Calculated properties

## Ca2MgCdZr2Ti2O12 in P42
r2SCAN results
formation enthalpy: -3.2 eV per atom

## ReW2S6 in Cm
r2SCAN+D3(BJ) results
formation enthalpy: -0.8 eV per atom

## orthorhombic K₂LiMnAs₂ in Ibam
r2SCAN+rVV10 results
formation enthalpy: -0.7 eV per atom

## Hf4PtAl in I422
r2SCAN results
formation enthalpy: -0.5 eV per atom